DFT results

1. ThTaN3 in Pm-3m: DFT (r2SCAN) optical dielectric constant 16.58, frequency of the lowest Γ-point optical mode -326 1/cm, maximum zone-center phonon frequency with LO-TO splitting 813 1/cm
2. NbSiAs in P4/nmm, at 2 GPa: DFT-PBEsol out-of-plane (c-axis) ρλ product 51.87 10⁻¹⁶ Ω m²
3. NiPt2Zn in I4/mmm, tetragonal: DFT-PBE crystallographic density D_x 15.23 g/cm^3, energy relative to competing phases 18 meV atom⁻¹, cohesive energy (E_coh) 4.55 eV per atom, electronic DOS g(E_F) 1.20 per eV per atom
4. niobium(IV) carbide (NbC) in P-6m2, hexagonal, on the lattice of NbN: DFT (r2SCAN) (remark: without LO-TO splitting) highest phonon wavenumber at q = 0 (without LO–TO splitting) 547 1/cm; vs observed: unstrained NbC (Fm-3m): zone-centre TO phonon = 17 THz (zone-centre optical mode, TO and LO not distinguished)
5. HgMn2O4 in I41/a: r²SCAN+U crystallographic density D_x 7.23 g/cm^3
6. hydronium alunite (Al3H9S2O15) in R3m, rhombohedral: r²SCAN+rVV10 V/N 8.2 A^3/atom
7. BP with 10^18.5 beryllium dopant atoms per cubic centimetre, synthesized at 1100 °C with the anion share set to 1: VASP (PBEsol) log₁₀ of the free-hole density n_h in cm⁻³ 18.28, acceptor energy level 0.0710 eV, log₁₀ solid solubility (cm⁻³) 18.76, chemical-potential supersaturation -0.0855 eV
8. elpasolite Cs2NaYBr6 in Fm-3m: G0W0 with spin-orbit coupling calculated VBM–CBM gap 7.05 eV